DFT results

formula, space group, system, functional, κ_ph [W/m·K], isotopically pure lattice thermal conductivity [W/m·K], κ_ph with boundary scattering for 100 nm grains [W/m·K], lattice thermal diffusivity [mm²/s], ρc_v [MJ/(m³ K)], heat-capacity-weighted anharmonic linewidth (% of frequency)
SrCu2O3, Cmmm, at 300 K, r2SCAN meta-GGA, 8.3, 8.4, 5.8, 3.2, 2.62, 2.3